Simulation summary

RbWO(P2O7) (space group P21/c); r²SCAN+U; phonon contribution to the Helmholtz free energy (T = 50 K) 87 meV atom⁻¹; phonon contribution to the Helmholtz free energy (T = 100 K) 85 meV atom⁻¹; phonon contribution to the Helmholtz free energy (T = 200 K) 74 meV atom⁻¹; phonon contribution to the Helmholtz free energy (T = 298 K) 57 meV atom⁻¹; phonon contribution to the Helmholtz free energy (T = 600 K) -28 meV atom⁻¹; phonon contribution to the Helmholtz free energy (T = 1000 K) -192 meV atom⁻¹